Within r2SCAN meta-GGA, rutile MoO2 (remark: doubtful: the cells may differ in a second way, such as a distortion that only some of them made, so their differences needn't come from the stated change) is found to have a density of states within about 0.2 eV of the Fermi level of 0.201 states/eV per atom, a spin polarisation near the Fermi level of 100 % and a largest spin moment on one atom of 1.860 μB.
monoclinic PPtSi (P21, #4) was studied in r2SCAN meta-GGA, where its electron mass (at 15° from the normal to the bc plane) equals 0.33 m_e and its electron mass (across that direction) equals 1.9 m_e.
Within MACE-MPA-0 (machine-learned potential), trigonal AuBa2Mg (P3m1, #156) is found to have a volume of 44 Å³ per atom.
triclinic Ca(OH)I·4H2O (P-1, #2) was studied in r2SCAN+rVV10, where its calculated band gap equals 3.8 eV.
rhombohedral Ba2NiRh (R3m, #160) was studied in r2SCAN+rVV10, where its field gradient Vzz (Ni) equals -4.42 ×10²¹ V/m², its field gradient's asymmetry (Ni) equals 0.00, its quadrupole coupling size (Ni) equals 17.3 MHz, its highest NQR line (Ni) equals 8.66 MHz, its field gradient Vzz (Rh) equals 0.78 ×10²¹ V/m² and its field gradient's asymmetry (Rh) equals 0.00.
monoclinic ClNbO8Pb2Se2(001) (P21, #4) (top layer Cl, then Pb and O) was studied in r2SCAN meta-GGA, where its filled surface states above valence top equals 0.49 eV and its tensile surface stress averaged over directions equals 0.0 N/m.
orthorhombic C2N2NbZr3 (Cmmm, #65) was studied in AM05, where its volume equals 12 Å³ per atom.
monoclinic IrLiNa2O4 (P2/m, #10) was studied in r2SCAN meta-GGA, where its field gradient Vzz (Li) equals 0.057 ×10²¹ V/m², its quadrupole coupling size (Li) equals 0.055 MHz and its highest NQR line (Li) equals 0.029 MHz.
Within r2SCAN meta-GGA, orthorhombic B3NbZr (Cmcm, #63) is found to have a shear modulus of 222 GPa, a Young's modulus of 516 GPa, a Poisson ratio of 0.16, a density of 6.70 g/cm³, a hydrostatic bulk modulus of 256 GPa and a universal anisotropy index of 0.13.
Within r2SCAN meta-GGA, LaMgCu2Zn (I-4m2) is found to have a resistivity times mean free path along worst axis of 10.4 ×10⁻¹⁶ Ω m².
CsTc(SO4)2 (P-3) was studied in r2SCAN meta-GGA, where its other spins edge below the valence band top equals 0.76 eV and its other spins edge above the conduction band bottom equals 1.31 eV.
Within MACE-MPA-0+D3(BJ) (machine-learned potential), orthorhombic S4Sc4SeTe (Imm2, #44) is found to have a lowest optical phonon at the zone centre (negative if imaginary) of -52.65 cm⁻¹.
Within BEEF-vdW, the (110) surface of K5HBr4 (I4/mmm) (13.0 Å film) is found to have a surface electron affinity of 1.7 eV.
The (10-10) surface of Pd6AlSn2 (P-62m) (18.2 Å film) was studied in r2SCAN meta-GGA, where its work function equals 4.6 eV.
A P dopant on a S site (P_S) in orthorhombic Ga2S3 (Imm2, #44) (4d site at (0, 0.33, 0.24), at the chemical potential limit giving the lowest defect formation energy) was studied in r2SCAN with HSE06 band edges (remark: further charges may be stable), where its formation energy with Fermi level at valence band top (charge 0) equals 1.36 eV and its formation energy with Fermi level at valence band top (charge -1) equals 1.87 eV.
Within r2SCAN meta-GGA, Mg38TeSe31S6 (P-6) is found to have a net magnetic moment of 0.0 μB per atom.